{"compound": "NaCsS2", "space_group": "Imm2", "method": "DFT (PBEsol)", "conduction-band effective mass [m_e]": 0.64}
{"compound": "C16H14CaO8", "space_group": "C2/c", "method": "r2SCAN+rVV10", "conduction-band effective mass [m_e]": 9.70}
{"compound": "UTlRb2Cl8", "space_group": "P2/m", "method": "r2SCAN+U", "conduction-band effective mass [m_e]": 32.00}
{"compound": "ScNa3Cl6", "space_group": "R3", "method": "SCAN", "remark": "doubtful", "conduction-band effective mass [m_e]": 6.57}
{"compound": "Mg4TeS3O16", "space_group": "P-43m", "method": "r2SCAN meta-GGA", "conduction-band effective mass [m_e]": 1.82}
{"compound": "NpLuO4", "space_group": "R-3m", "method": "r2SCAN meta-GGA", "conduction-band effective mass [m_e]": 8.80}
{"compound": "Zr3BiF15", "space_group": "P-1", "method": "r2SCAN meta-GGA", "conduction-band effective mass [m_e]": 11.00}
{"compound": "NpLiRbSe3", "space_group": "P21/m", "method": "r2SCAN+rVV10", "conduction-band effective mass [m_e]": 22.00}